{"formula": "Cu2HgSiTe3Se", "sg": "Cm", "case": "electrons", "xc": "HSE06 with spin–orbit coupling", "max. power factor/τ (T = 300 K) [×10¹⁰ W/(m K² s)]": 2.8, "max. power factor/τ (T = 600 K) [×10¹⁰ W/(m K² s)]": 10, "max. power factor/τ (T = 900 K) [×10¹⁰ W/(m K² s)]": 22}
{"formula": "B2 IrAl", "case": "Sb-for-Al substitution (SbAl), 1 in 16", "xc": "LDA", "electronic DOS in a window of about ±0.4 eV centered on the Fermi energy [states/eV per atom]": 0.553}
{"formula": "monoclinic Bi2O2(SO3)", "sg": "Pc, monoclinic", "xc": "r²SCAN+rVV10", "magnetic moment per atom [μB/atom]": 0.00}
{"formula": "tetragonal NaLi3SiO4", "sg": "I41/a, tetragonal", "case": "Na-on-Li antisite (NaLi), site 16f at 0.03 0.09 0.56", "xc": "r²SCAN with HSE06 band edges", "(+/0) CTL above the VBM [eV]": 1.10, "(+/0) CTL below the CBM [eV]": 5.37}
{"formula": "tetragonal YMg2Ga9", "sg": "P4/mmm, tetragonal", "xc": "r2SCAN", "interband imaginary permittivity ε″ at 0.5 eV": 183, "interband imaginary permittivity ε″ at 0.75 eV": 83, "interband imaginary permittivity ε″ at 1 eV": 71, "interband imaginary permittivity ε″ at 1.25 eV": 70, "interband imaginary permittivity ε″ at 1.5 eV": 52, "interband imaginary permittivity ε″ at 2 eV": 27}
{"formula": "Ca3Lu2O6", "sg": "P-3m1", "xc": "r2SCAN", "shear modulus G [GPa]": 65, "E [GPa]": 168}
{"formula": "hexagonal Ti2Sn", "sg": "P63/mmc, hexagonal", "case": "+3% biaxial strain in the (0001) plane", "xc": "HSE12", "lowest zone-centre optic mode frequency (negative when imaginary) [cm^-1]": -129.4}
{"formula": "CsTlRuCl6", "sg": "P312", "xc": "r²SCAN+rVV10", "CBM effective mass [m_e]": 6.70}
{"formula": "triclinic Ti3TeO8", "sg": "P1, triclinic", "xc": "r2SCAN", "frequency of the most intense Raman mode [cm^-1]": 712, "Raman peak area percent (strongest line)": 20, "scattering efficiency of the strongest Raman-active phonon [×10⁻⁹ per cm per sr]": 140, "total Raman scattering efficiency S [×10⁻⁹ per cm per sr]": 670, "average high-frequency dielectric constant ε_∞": 3.52}
{"formula": "rhombohedral Al6Ge5", "sg": "R-3c, rhombohedral", "case": "gap: HSE06, wavelength: 193, period: 100, width: 30, height: 300", "xc": "Meep, on r²SCAN with the gap of HSE06", "wire grid polarizer contrast ratio at 193 nm [dB]": 22.0, "pass-axis transmittance of the wire grid at 193 nm [%]": 22}
{"formula": "monoclinic Sr2AmTaO6", "sg": "P21/c, monoclinic", "xc": "HSE06", "calculated smallest direct gap [eV]": 3.14}
{"formula": "monoclinic BaMnGe2S6", "sg": "C2/c, monoclinic", "xc": "r2SCAN", "electron effective mass at 10° from the c axis [m_e]": 0.45, "effective mass of electrons along the crystallographic b axis [m_e]": 1.9, "effective mass of electrons at an angle of 10° to the normal of the (100) plane [m_e]": 3.0}